DFT results

Formula & Symmetry & Functional & Result \\
\hline
GaInZr2N4 & Cmmm & PET-OMat-S (machine-learned potential) & unit cell volume (16 atoms) 195.8 Å³; volume per atom 12.24 Å³ \\
rhombohedral AlSc$_{2}$Se & R3m & PET-MAD-S 1.6 (machine-learned potential) & cell volume (hexagonal axes) 258.0 Å³; number of formula units Z 3; volume per atom 21.50 Å³ \\
cubic LiO$_{3}$Ta & Pm$\bar{3}$m & HSE06 & unit cell volume (Z = 1) 60.37 Å³; volume per atom 12.07 Å³ \\
wurtzite AlSb & - & PBEsol+D3 & volume of the conventional unit cell (Z = 2) 116.3 Å³ \\
Cs3Sn2I2Cl5 & I4/mmm & r²SCAN+rVV10 & unit cell volume (24 atoms) 908.2 Å³ \\
CaYTeSe & R3m & r2SCAN & volume of the unit cell (hexagonal axes, Z = 3) 330.4 Å³; volume per atom 27.54 Å³ \\
orthorhombic NiPtZnZr & Imm2 & PET-OMat-S (machine-learned potential) & cell volume 125.2 Å³; number of formula units Z 2 \\
Nd3Cu3Sb4 & I-43d & r²SCANh & unit cell volume 924.4 Å³; number of atoms in the cell 40; volume per atom 23.11 Å³ \\
trigonal As$_{4}$Ba$_{3}$Cu$_{2}$Mg$_{2}$ & P$\bar{3}$m1 & PET-OMat-S (machine-learned potential) & volume of the conventional unit cell 291.8 Å³; number of atoms in the cell 11; volume per atom 26.52 Å³ \\
orthorhombic AsGa$_{3}$PSb & Imm2 & PBEsol & unit cell volume (Z = 2) 282.9 Å³ \\
orthorhombic Ca$_{2}$Zn$_{3}$ & Immm & r2SCAN & unit cell volume 224.0 Å³; number of formula units Z 2 \\
CaHfO3 & R-3 & r2SCAN & volume of the unit cell (hexagonal axes) 404.7 Å³; number of atoms in the cell 30 \\